TiPtSi (P2_1/m) was studied in DFT-r2SCAN, where its ε2^inter(0.5 eV) equals 30, its ε2^inter(0.75 eV) equals 28, its ε2^inter(1 eV) equals 24, its ε2^inter(1.25 eV) equals 28, its ε2^inter(1.5 eV) equals 29 and its ε2^inter(2 eV) equals 26.
Within DFT-r2SCAN, Sc2PtAl3 (P63/mmc) is found to have an ε2^inter(3 eV) of 11 and an ε2^inter(5 eV) of 12.
Pd3IrTe8 (C2/m) was studied in r2SCAN+rVV10, where its ε2^inter(0.5 eV) equals 84, its ε2^inter(0.75 eV) equals 61, its ε2^inter(1 eV) equals 43, its ε2^inter(1.25 eV) equals 36, its ε2^inter(1.5 eV) equals 31 and its ε2^inter(2 eV) equals 23.
Within DFT-r2SCAN, ordered Zr0.5Ti0.5Cu2 (P4/mmm) is found to have an ε2^inter(0.5 eV) of 48, an ε2^inter(0.75 eV) of 44, an ε2^inter(1 eV) of 32, an ε2^inter(1.25 eV) of 28, an ε2^inter(1.5 eV) of 31 and an ε2^inter(2 eV) of 22.
V6AlAs (Pm-3) was studied in DFT-r2SCAN, where its ε2^inter(0.5 eV) equals 78, its ε2^inter(0.75 eV) equals 47, its ε2^inter(1 eV) equals 43, its ε2^inter(1.25 eV) equals 43, its ε2^inter(1.5 eV) equals 35 and its ε2^inter(2 eV) equals 30.
Within DFT-r2SCAN, Ta4C3N (Pm-3m) is found to have an ε2^inter(3 eV) of 4.3 and an ε2^inter(5 eV) of 12.
Ca2MgZn4Ga3 (P-4m2) was studied in DFT-r2SCAN, where its ε2^inter(0.5 eV) equals 70, its ε2^inter(0.75 eV) equals 29, its ε2^inter(1 eV) equals 20, its ε2^inter(1.25 eV) equals 13, its ε2^inter(1.5 eV) equals 14 and its ε2^inter(2 eV) equals 14.
Within r2SCAN+rVV10, CaIn5Bi2 (Pbam) is found to have an ε2^inter(0.5 eV) of 157, an ε2^inter(0.75 eV) of 118, an ε2^inter(1 eV) of 78, an ε2^inter(1.25 eV) of 54, an ε2^inter(1.5 eV) of 44 and an ε2^inter(2 eV) of 27.
La5Sb2AsN (P4/mmm) was studied in r2SCAN+rVV10, where its ε2^inter(3 eV) equals 8.7 and its ε2^inter(5 eV) equals 8.1.
Within DFT-r2SCAN, Ca2Pt4Ge3Bi (P-4m2) is found to have an ε2^inter(3 eV) of 6.7 and an ε2^inter(5 eV) of 8.2.
Cu6Au5Ga (Cmmm) was studied in DFT-r2SCAN, where its ε2^inter(3 eV) equals 7.8 and its ε2^inter(5 eV) equals 5.2.
Within DFT-r2SCAN, SrAuGe (P-6m2) is found to have an ε2^inter(3 eV) of 3.0 and an ε2^inter(5 eV) of 6.3.
Y2Au3Ga4Al (P-4m2) was studied in DFT-r2SCAN, where its ε2^inter(3 eV) equals 15 and its ε2^inter(5 eV) equals 7.0.
ThCr2Si2-type PrCo2Si2 was studied in DFT-r2SCAN, where its ε2^inter(0.5 eV) equals 46, its ε2^inter(0.75 eV) equals 26, its ε2^inter(1 eV) equals 21, its ε2^inter(1.25 eV) equals 14, its ε2^inter(1.5 eV) equals 13 and its ε2^inter(2 eV) equals 12.
Sc2Mg2Ag2AuTl (P-4m2) was studied in DFT-r2SCAN, where its ε2^inter(3 eV) equals 15 and its ε2^inter(5 eV) equals 7.4.
BaPd5Sb2 (Immm) was studied in DFT-r2SCAN, where its ε2^inter(3 eV) equals 8.6 and its ε2^inter(5 eV) equals 5.5.
Zn5Ga2Al12 (Immm) was studied in DFT-r2SCAN, where its ε2^inter(3 eV) equals 9.4 and its ε2^inter(5 eV) equals 1.5.
Within DFT-r2SCAN, Ti3CO (C2/c) is found to have an ε2^inter(3 eV) of 10 and an ε2^inter(5 eV) of 7.3.
Within DFT-r2SCAN, Ba2MgAu3Zn4 (P-4m2) is found to have an ε2^inter(3 eV) of 8.2 and an ε2^inter(5 eV) of 5.6.
Within DFT-r2SCAN, Sr2Pt8P (Amm2) is found to have an ε2^inter(3 eV) of 13 and an ε2^inter(5 eV) of 5.7.
Within DFT-r2SCAN, dititanium nitride (P-3m1) is found to have an ε2^inter(0.5 eV) of 24, an ε2^inter(0.75 eV) of 27, an ε2^inter(1 eV) of 29, an ε2^inter(1.25 eV) of 21, an ε2^inter(1.5 eV) of 22 and an ε2^inter(2 eV) of 20.
Within DFT-r2SCAN, TaCr3Ga2C2 (P3m1) is found to have an ε2^inter(0.5 eV) of 33, an ε2^inter(0.75 eV) of 38, an ε2^inter(1 eV) of 43, an ε2^inter(1.25 eV) of 32, an ε2^inter(1.5 eV) of 25 and an ε2^inter(2 eV) of 23.
YMn6Ga2Sn4 (P6/mmm) was studied in DFT-r2SCAN, where its ε2^inter(0.5 eV) equals 84, its ε2^inter(0.75 eV) equals 58, its ε2^inter(1 eV) equals 44, its ε2^inter(1.25 eV) equals 31, its ε2^inter(1.5 eV) equals 25 and its ε2^inter(2 eV) equals 19.
Within DFT-r2SCAN, PdBiAs2 (C2/m) is found to have an ε2^inter(3 eV) of 17 and an ε2^inter(5 eV) of 7.1.
Within DFT-r2SCAN, TiNi4Ga (C2/m) is found to have an ε2^inter(3 eV) of 20 and an ε2^inter(5 eV) of 8.0.
Ca2Ni3PdP4 (P-4m2) was studied in DFT-r2SCAN, where its ε2^inter(0.5 eV) equals 48, its ε2^inter(0.75 eV) equals 37, its ε2^inter(1 eV) equals 38, its ε2^inter(1.25 eV) equals 25, its ε2^inter(1.5 eV) equals 21 and its ε2^inter(2 eV) equals 12.
Within DFT-r2SCAN, TaFeIrGa (F-43m) is found to have an ε2^inter(3 eV) of 22 and an ε2^inter(5 eV) of 14.
Y3HfBi5 (P6_3/mcm) was studied in r2SCAN+rVV10, where its ε2^inter(0.5 eV) equals 22, its ε2^inter(0.75 eV) equals 30, its ε2^inter(1 eV) equals 28, its ε2^inter(1.25 eV) equals 23, its ε2^inter(1.5 eV) equals 27 and its ε2^inter(2 eV) equals 26.
YbMnGe (Pnma) was studied in DFT-r2SCAN, where its ε2^inter(3 eV) equals 13 and its ε2^inter(5 eV) equals 8.0.
Within DFT-r2SCAN, Mg4Zn3 (P6/mmm) is found to have an ε2^inter(3 eV) of 6.2 and an ε2^inter(5 eV) of 1.1.
Y3Rh2Zn9 (Immm) was studied in DFT-r2SCAN, where its ε2^inter(3 eV) equals 9.1 and its ε2^inter(5 eV) equals 6.4.
Within r2SCAN+rVV10, CaInAs (P4/nmm) is found to have an ε2^inter(0.5 eV) of 7.5, an ε2^inter(0.75 eV) of 11, an ε2^inter(1 eV) of 12, an ε2^inter(1.25 eV) of 11, an ε2^inter(1.5 eV) of 10 and an ε2^inter(2 eV) of 8.7.